MnGeTe₂ [R3̄m] by r2SCAN -> calculated band gap 0.29 eV
LiNbO3-type MgTiO3 [R3c], Mg on Ti's site, in the growth that favours it most by r2SCAN with HSE06 band edges -> formation energy with Fermi level at valence band top (charge +1) 2.94 eV, formation energy with Fermi level at valence band top (charge -1) 4.58 eV, formation energy with Fermi level at valence band top (charge -2) 6.06 eV
CsSCN [Pnma], n-type carriers by r2SCAN with spin–orbit coupling -> highest power factor over relaxation time (300 K) 16 ×10¹⁰ W/(m K² s), highest power factor over relaxation time (600 K) 31 ×10¹⁰ W/(m K² s), highest power factor over relaxation time (900 K) 42 ×10¹⁰ W/(m K² s)
Ca₂MgPd₂ [Immm], +0.8% equibiaxial strain in (001) by HSEsol -> calculated band gap 0.00 eV
CaRhGeN [P4/nmm] by PBEsol -> formation energy -0.78 eV/atom
SiGeO₄ [I4̄], (1,1) superlattice by HSE06 (remark: doubtful: two programs disagree under PBEsol) -> hole mass (harmonic mean over directions) 4.673 m_e
Si substituting for Ga or In at the In₀.₅Ga₀.₅As/InP(001) interface, 2D concentration of 1.43×10¹⁴ atoms per cm² by r2SCAN (remark: another sort of site lies lower) -> segregation energy (from the interior of In0.5Ga0.5As) 0.03 eV
a-(Nb₂O₅)₀.₇₃₆(La₂O₃)₀.₀₇₅(Ta₂O₅)₀.₀₇₅(SiO₂)₀.₁₁₃ by r2SCAN+rVV10 (remark: a learned potential made the glass) -> mean Born charge (La) 4.70 e, mean Born charge (Nb) 6.03 e, mean Born charge (O) -2.45 e, mean Born charge (Si) 4.15 e, mean Born charge (Ta) 6.22 e
Ga₂Se₅ [C2/m] by r2SCAN+rVV10 -> bulk modulus 24 GPa
Ni₃AgSb₈ [R3̄] by r2SCAN -> colour CIELAB (L*) 85, colour CIELAB (a*) -1, colour CIELAB (b*) 2, colour CIELAB (C*) 2
BaSr₂Sn₃O₉ [C2] by r2SCAN -> electrons per atom (filled shells, O 2p) 5.2, band centre from the valence band top (filled shells, O 2p) -1.69 eV
Li₂NiO₃ [C2/m], temperature: 300 by Boltzmann equation in PET-MAD, on a structure that the potential relaxed and DFT didn't -> mean lattice thermal conductivity at 300 K by the Boltzmann equation in a learned potential 11.55 W/(m K), lattice thermal conductivity in its best direction at 300 K by the Boltzmann equation in a learned potential 14.67 W/(m K), lattice thermal conductivity in its worst direction at 300 K by the Boltzmann equation in a learned potential 6.76 W/(m K), ratio of the best direction's lattice thermal conductivity to the worst's at 300 K by the Boltzmann equation in a learned potential 2.17, mean lattice thermal conductivity with one isotope of each element at 300 K by the Boltzmann equation in a learned potential 11.79 W/(m K), mean width of the phonons, as a share of their frequency, at 300 K by the Boltzmann equation in a learned potential 2.61 %